Calculated properties

[r2SCAN+rVV10] monolayer MoSe2 on NbS2: unrelaxed work of separation W_sep = 0.372 J/m2, out-of-plane spacing between the 2D layer and the electrode = 3.16 Å, work function Φ of the contact = 6.29 eV, vacuum-level shift ΔE_vac upon sheet adsorption = -0.714 eV
[r2SCANh, of the electrons alone, at long wavelengths] ordered Mg0.5Cd0.5O (R-3m): birefringence = 0.030, refractive index n = 1.989
[DFT-PBEsol] Rb4GaI5 (I4): C13 = 3.30 GPa, C33 = 24.61 GPa, C44 = 2.66 GPa, Poisson's ratio (Voigt–Reuss–Hill average) = 0.298, longitudinal wave velocity of the polycrystalline aggregate = 2.205 km s⁻¹, polycrystalline transverse sound velocity = 1.183 km s⁻¹
[r2SCAN + SOC] C5H8N4O (P2_1/c): spin splitting of the valence band = 0.00 meV, valence-band spin-splitting coefficient α = 0.00 eV Å, conduction band spin-splitting energy = 0.00 meV, conduction-band spin-splitting constant α = 0.00 eV Å
[DFT-r2SCAN] Fe2Ni3 (C2/m): NN Fe–Ni separation = 2.45 Å
[DFT-PBEsol] KSiO2H (Cmcm) (remark: without LO-TO splitting): highest phonon wavenumber at q = 0 (without LO–TO splitting) = 2102 cm⁻¹
[r2SCAN+D3(BJ)-ATM] La8As3P3N (R-3m), S-on-P substitution, 1 in every 6 substituted: DOS near E_F (about ±0.4 eV) = 0.559 states/eV per atom
[DFT-r2SCAN] Zr4Pd3Pt (Pm): stiffness matrix element C44 = 61.8 GPa, stiffness matrix element C55 = 22.4 GPa, stiffness matrix element C66 = 65.5 GPa, stiffness matrix element C15 = 0.9 GPa, stiffness matrix element C25 = -0.2 GPa, stiffness matrix element C35 = -1.9 GPa
[HSE06 + SOC] Ruddlesden-Popper Ba4Zr3S10 (I4/mmm), p-type conduction: peak relaxation-time-normalized power factor at room temperature = 15 ×10¹⁰ W/(m K² s), peak relaxation-time-normalized power factor at 600 K = 28 ×10¹⁰ W/(m K² s), peak relaxation-time-normalized power factor at 900 K = 41 ×10¹⁰ W/(m K² s)
[DFT-r2SCAN] LiAcUO5 (C2/c): effective mass of electrons = 33.00 m_0
[DFT-HSE06] BiMn2Cl8 (P-1): calculated lowest direct bandgap = 0.44 eV, calculated E_g^SOC = 0.43 eV
[r2SCAN+SOC] NpH2 (Fm-3m), biaxially strained by +2.4% in the (001) plane (remark: not the ground state): DOS near E_F (about ±0.2 eV) = 0.929 states/eV per atom, largest local magnetic moment (spin contribution) = 3.328 Bohr magnetons, maximum absolute site-resolved orbital moment m_orb = 1.452 Bohr magnetons